orthorhombic Al<sub>2</sub>PtCo<sub>3</sub>Ru<sub>2</sub> (Pmmm, no. 47) by PBEsol+DMFT -> Sommerfeld coefficient 31.560 mJ/(mol K²)
Ti2NbCN2 (I4/mmm) by PBEsol+DMFT -> Sommerfeld coefficient 5.304 mJ/(mol K²)
hexagonal Al<sub>3</sub>NiCa<sub>3</sub>Si<sub>2</sub>(10-10) slab (P-62m, no. 189), 17.7 Å slab by PBEsol+DMFT -> Sommerfeld coefficient 12.717 mJ/(mol K²)
NbCo3Si2 (P4/mmm), on the lattice of NbCo3Ge2 by PBEsol+DMFT -> Sommerfeld coefficient 20.532 mJ/(mol K²)
tetragonal VNi<sub>2</sub>AgS<sub>4</sub> (P-42m, no. 111), biaxial ε<sub>∥</sub> = -1%, (001) plane by PBEsol+DMFT -> Sommerfeld coefficient 65.256 mJ/(mol K²)
cubic GaCo<sub>3</sub> (Pm-3m, no. 221), biaxial ε<sub>∥</sub> = -1%, (001) plane by PBEsol+DMFT -> Sommerfeld coefficient 46.68 mJ/(mol K²)
orthorhombic PdSi<sub>2</sub>P<sub>3</sub> (Imm2, no. 44), using the NiSi<sub>2</sub>P<sub>3</sub> cell parameters by PBEsol+DMFT -> Sommerfeld coefficient 1.686 mJ/(mol K²)
hexagonal Co<sub>3</sub>TaB<sub>2</sub> (P6/mmm, no. 191) by PBEsol+DMFT -> Sommerfeld coefficient 8.220 mJ/(mol K²)